crystal; functional; remark; result
cation-ordered rock-salt Li3NbO4 (100)/rhombohedral KPrS2 (10-14) interface; r²SCAN+rVV10; -; "work of separation 0.50 J/m²; shortest distance across 2.58 Å; interface dipole -0.22 eV"
fcc Pt (100)/cubic TiN (100) interface; r²SCAN+rVV10; -; "work of separation 2.99 J/m²; shortest distance across 2.28 Å; contact potential 3.00 eV"
monoclinic Ta2Te3 (20-1)/rhombohedral Sb2Te2Se (0001) interface; r²SCAN+rVV10; this method failed a lab check: work of separation; work of separation 0.25 J/m²
Fm-3m PbTe(110) on I-42d CdSiAs2(110); r²SCAN+rVV10; -; "work of separation 0.513 J/m²; shortest distance across 2.59 Å; interface dipole -0.373 eV"
cubic Li2AgSb (110)/tetragonal SnO2 (100) interface; r²SCAN+rVV10; -; "work of separation 1.53 J/m²; shortest distance across 1.76 Å; interface dipole -1.67 eV"
rock-salt NaI (110)/cubic GaAs (110) interface; r²SCAN+rVV10; -; "work of separation 0.259 J/m²; shortest distance across 2.78 Å; interface dipole -0.415 eV"
cubic Si (110)/half-Heusler HoNiSb (110) interface; r²SCAN+rVV10; -; "work of separation 2.23 J/m²; shortest distance across 2.28 Å; interface dipole 1.35 eV"
CuZn (110) in contact with Al-terminated AlB2 (10−14); r²SCAN+rVV10; -; "work of separation 2.46 J/m²; work of adhesion (at most twice the metal's surface energy) 2.46 J/m²; contact angle 58 degrees; spacing 1.61 Å"
rhombohedral Sb (0001)/orthorhombic CaAg (001) interface; r²SCAN+rVV10; -; "work of separation 1.28 J/m²; shortest distance across 2.75 Å; contact potential 1.05 eV"
P-6m2 MoP(10-11) on Imma Zn2SnO4(100) [spinel (110)]; r²SCAN+rVV10; this method failed a lab check: work of separation; work of separation 2.17 J/m²
tetragonal CoPt (001)/cubic ZrO2 (111) interface, fit 2; r²SCAN+rVV10; this method failed a lab check: work of separation; work of separation 1.62 J/m²
Cmcm BaPdS2(110) on P-3m1 MgI2(0001); r²SCAN+rVV10; -; "work of separation 0.225 J/m²; shortest distance across 3.55 Å; interface dipole 0.0297 eV"
tetragonal AlInP2 (100) [zincblende (110)]/hexagonal ZnS (10-10) [4H polytype] interface; r²SCAN+rVV10; -; "work of separation 0.65 J/m²; shortest distance across 2.32 Å; interface dipole -0.34 eV"
P-4m2 Ga2AsP(112) [zincblende (110)] on P-4m2 AlInP2(112) [zincblende (110)], fit 2; r²SCAN+rVV10; -; "work of separation 1.92 J/m²; shortest distance across 2.36 Å; interface dipole 0.10 eV"
orthorhombic Y3Ge5 (001)/orthorhombic LaYO3 (100) interface; r²SCAN+rVV10; this method failed a lab check: work of separation; work of separation 1.03 J/m²
Na (110) in contact with C-terminated W2C (110); r²SCAN+rVV10; -; "work of separation 1.51 J/m²; work of adhesion (at most twice the metal's surface energy) 0.53 J/m²; contact angle 0 degrees; spacing 1.75 Å"
Im-3m Nb(110) on Fm-3m Co2MnSi(110); r²SCAN+rVV10; -; "work of separation 4.60 J/m²; shortest distance across 2.54 Å; contact potential 0.00 eV"
bilayer MoZnTeO6; r²SCAN+rVV10; -; "work of separation 0.526 J/m²; shear stiffness 44.8 GPa/nm; gap between the layers' outermost nuclei 1.275 Å"
tetragonal ZrAl3 (001)/tetragonal MnAl (001) interface; r²SCAN+rVV10; -; "work of separation 4.38 J/m²; shortest distance across 2.61 Å; contact potential 0.379 eV"
Ir (111) in contact with graphite-structured C (0001); r²SCAN+rVV10; this method failed its lab check; "work of separation 0.55 J/m²; work of adhesion (at most twice the metal's surface energy) 0.55 J/m²; contact angle 144 degrees"
tetragonal CuInS2 (103)/monoclinic Y2MoO6 (110) interface; r²SCAN+rVV10; -; "work of separation 0.84 J/m²; shortest distance across 2.11 Å; interface dipole 0.42 eV"
fcc Rh (100)/orthorhombic PdS2 (001) interface; r²SCAN+rVV10; this method failed a lab check: work of separation; work of separation 2.18 J/m²
cubic LaPt2 (111)/L12 VIr3 (111) interface; r²SCAN+rVV10; -; "work of separation 3.82 J/m²; shortest distance across 2.72 Å; contact potential -1.50 eV"
hexagonal Ru (0001)/tetragonal MgF2 (101) interface; r²SCAN+rVV10; this method failed a lab check: work of separation; work of separation 0.823 J/m²